First-principles data

r2SCAN meta-GGA predicts that Ca2PdGe in Cmcm has a volume of the unit cell (16 atoms) of 361.9 Å³.
GGA-PBE predicts that Al2 Hf1 O6 Pb1 in R32, rhombohedral has a unit cell volume (hexagonal axes) of 321.8 Å³ and a number of formula units Z of 3.
r²SCAN+U gives Br8 Na1 Np1 Pb2 in P2/m, monoclinic a volume of the unit cell (12 atoms) of 432.2 Å³.
GGA-PBEsol gives Ni2AlGe in P4/mmm a unit cell volume (4 atoms) of 47.55 Å³.
r2SCAN meta-GGA predicts that Ti2RuO6 in I41/amd has a volume of the conventional unit cell of 418.7 Å³, a number of atoms in the cell of 36 and a volume per atom of 11.63 Å³.
r²SCAN+rVV10 gives Re1 Tc1 Te4 in P1̄, triclinic a volume of the conventional unit cell (Z = 2) of 308.2 Å³.
PET-OMAD-S (machine-learned potential) predicts that ordered In₀.₅Al₀.₅N in Cm, monoclinic has a unit cell volume (16 atoms) of 205.1 Å³.
PBE+D3(BJ) gives CdHg3Br8 in P-42m a volume of the conventional unit cell of 398.5 Å³ and a number of atoms in the cell of 12.